Calculated properties

BaRh2In [R-3m] by r2SCAN+D3(BJ) -> unit-cell volume (hexagonal axes, 12 atoms) 305.4 Å³
PtAu [P-6m2] by PW91 -> cell volume V (Z = 1) 33.47 Å³